DFT results

YbHfRh2 [P4/mmm]; r2SCAN; magnitude of the Yb spin magnetic moment with spin-orbit coupling 0.22 μ_B; total spin mag. moment incl. SO coupling 0.23 μB per formula unit
RbGdTe2O8 [C2/c]; r2SCAN; magnitude of the Gd spin magnetic moment with spin-orbit coupling 6.81 μ_B
CsPtH2F8 [P-1]; r2SCAN; magnitude of the Pt spin magnetic moment with spin-orbit coupling 0.30 μ_B
Ni2MnIrO8 [Cmmm]; r2SCAN+U; magnitude of the Ni spin magnetic moment with spin-orbit coupling 1.61 μ_B; magnitude of the Mn spin magnetic moment with spin-orbit coupling 2.36 μ_B; total spin mag. moment incl. SO coupling 1.61 μB per formula unit
LaPuZn2As2O2 [P4mm]; r2SCAN; magnitude of the Pu spin magnetic moment with spin-orbit coupling 4.17 μ_B; total spin mag. moment incl. SO coupling 4.83 μB per formula unit
Cu6MnTaS8 [P-4m2]; r2SCAN; magnitude of the Mn spin magnetic moment with spin-orbit coupling 2.27 μ_B
PtCrPaO6 [P-31c]; r2SCAN; magnitude of the Cr spin magnetic moment with spin-orbit coupling 2.41 μ_B
FePd9Sn2 [P4/mmm]; r2SCAN; magnitude of the Fe spin magnetic moment with spin-orbit coupling 3.63 μ_B; total spin mag. moment incl. SO coupling 4.72 μB per formula unit
Rb2GaWF6 [Fm-3m]; r2SCAN+U; magnitude of the W spin magnetic moment with spin-orbit coupling 1.48 μ_B
TiSbS3 [Pnma]; r2SCAN+rVV10; magnitude of the Ti spin magnetic moment with spin-orbit coupling 0.70 μ_B; total spin mag. moment incl. SO coupling 1.00 μB per formula unit
HfFe8Al3 [P3m1]; r2SCAN; magnitude of the Hf spin magnetic moment with spin-orbit coupling 0.47 μ_B
Pu2SeF4 [R-3m]; r2SCAN+U; magnitude of the Pu spin magnetic moment with spin-orbit coupling 4.30 μ_B
La6PaO12 [R-3]; r2SCAN; magnitude of the O spin magnetic moment with spin-orbit coupling 0.08 μ_B; total spin mag. moment incl. SO coupling 0.98 μB per formula unit
Mn3RhTe8 [R-3m]; r2SCAN+rVV10; magnitude of the Mn spin magnetic moment with spin-orbit coupling 3.56 μ_B; magnitude of the Te spin magnetic moment with spin-orbit coupling 0.16 μ_B; total spin mag. moment incl. SO coupling 8.94 μB per formula unit
FeIr2Cu [C2/m]; r2SCAN; magnitude of the Fe spin magnetic moment with spin-orbit coupling 3.22 μ_B; magnitude of the Ir spin magnetic moment with spin-orbit coupling 0.22 μ_B
PuV3O9 [C2/c]; r2SCAN+U; magnitude of the Pu spin magnetic moment with spin-orbit coupling 4.12 μ_B; total spin mag. moment incl. SO coupling 4.84 μB per formula unit